Be8 Mn4 Sc1 (No. 139)
functional: DFT-r2SCAN
unit-cell volume: 267.8 Å³
number of atoms in the cell: 26

calcium hypophosphite (No. 15)
functional: r2SCAN+rVV10
unit cell volume (Z = 4): 536.8 Å³

otavite (CdCO3) (R-3c)
functional: DFT (LDA)
conventional cell volume (hexagonal axes): 326.4 Å³
number of atoms in the cell: 30

Hf2 P6 Sc3 Zr1 (No. 12)
functional: DFT-HSE06
conventional cell volume (Z = 2): 436.6 Å³
volume per atom: 18.19 Å³

Sc3Co2Pt (P4/mmm)
functional: DFT-r2SCAN
unit cell volume (6 atoms): 97.80 Å³

Mg1 Ni1 O3 (No. 148)
functional: LDA+U
volume of the conventional unit cell (hexagonal axes): 272.6 Å³
number of formula units Z: 6
volume per atom: 9.085 Å³

Al1 In1 O4 Zn1 (No. 74)
functional: DFT-PBEsol
cell volume: 310.0 Å³
number of formula units Z: 4

In1 Se2 Y1 (No. 160)
functional: DFT-HSE06
cell volume (hexagonal axes, 12 atoms): 346.8 Å³
volume per atom: 28.90 Å³

Al2 Ti5 (No. 12)
functional: SCAN+rVV10
unit cell volume (14 atoms): 230.7 Å³
volume per atom: 16.48 Å³

In4Te3 (R-3m)
functional: PET-MAD-S 1.6 (machine-learned potential)
volume of the conventional unit cell (hexagonal axes, 21 atoms): 639.3 Å³

half-Heusler ZrIrAs (F-43m)
functional: DFT-r2SCAN
cell volume V: 229.9 Å³
number of formula units Z: 4

Cu1 Hf1 Pd1 (No. 107)
functional: BEEF-vdW
unit cell volume: 98.86 Å³
number of atoms in the cell: 6

Ag2 S1 Se2 Sn1 (No. 36)
functional: DFT-r2SCAN
cell volume V (24 atoms): 638.3 Å³

Ga1 La3 O9 Y2 (No. 156)
functional: MACE-MPA-0+D3(BJ) (machine-learned potential)
cell volume V: 214.8 Å³
number of atoms in the cell: 15
volume per atom: 14.32 Å³

Ba2Be4Al2O9 (P3)
functional: DFT-r2SCAN
unit-cell volume (17 atoms): 186.5 Å³

Al12 Ti1 (No. 204)
functional: DFT-r2SCAN
unit-cell volume: 438.6 Å³
number of formula units Z: 2

Hf1 Te6 Ti1 Zr1 (No. 8)
functional: r2SCAN+D3(BJ)
unit cell volume (18 atoms): 529.3 Å³

mercurous fluoride (No. 139)
functional: AM05
unit cell volume: 156.2 Å³
number of atoms in the cell: 8

silver antimony sulfide (No. 160)
functional: PET-OMat-S (machine-learned potential)
unit cell volume (hexagonal axes, Z = 3): 290.2 Å³

Cd1 Te4 Zn3 (No. 156)
functional: MACE-MPA-0 (machine-learned potential)
volume of the unit cell (8 atoms): 252.3 Å³

Fe10 Mo2 Sm1 (No. 71)
functional: DFT-r2SCAN
volume of the conventional unit cell (26 atoms): 358.8 Å³

BiAlS3 (R3c)
functional: PET-OMAD-S (machine-learned potential)
unit-cell volume (hexagonal axes, 30 atoms): 628.8 Å³
volume per atom: 20.96 Å³

Cs1 Ho1 Te3 Zn1 (No. 63)
functional: DFT-r2SCAN
unit cell volume: 877.4 Å³
number of atoms in the cell: 24
volume per atom: 36.56 Å³

Ir1 Ni1 Rh1 (No. 44)
functional: DFT-r2SCAN
unit cell volume: 77.22 Å³
number of formula units Z: 2
volume per atom: 12.87 Å³

Sn1 Te4 Zr1 (No. 10)
functional: r2SCAN+D3(BJ)
volume of the unit cell: 194.1 Å³
number of atoms in the cell: 6

Cu1 In1 Pd2 (No. 139)
functional: optB88-vdW
unit cell volume: 125.3 Å³
number of formula units Z: 2

Mo2 Nb1 Ru4 Si5 (No. 139)
functional: r2SCAN+SOC
volume of the conventional unit cell: 322.2 Å³
number of atoms in the cell: 24
volume per atom: 13.42 Å³

Al2 Cu1 Sc3 (No. 123)
functional: r2SCAN+rVV10
unit-cell volume: 110.7 Å³
number of formula units Z: 1

Ba3 Nb2 O9 Sn1 (No. 65)
functional: DFT-PBE
unit cell volume (30 atoms): 426.5 Å³
volume per atom: 14.22 Å³

Be1 Cl5 La1 (No. 15)
functional: r2SCAN+rVV10
cell volume V: 1410 Å³
number of formula units Z: 8

K1 Mg1 Sb1 (No. 186)
functional: DFT-PBEsol
unit-cell volume (Z = 2): 232.8 Å³
volume per atom: 38.80 Å³

KNCO (R3m)
functional: OFR2
volume of the conventional unit cell (hexagonal axes, Z = 3): 231.0 Å³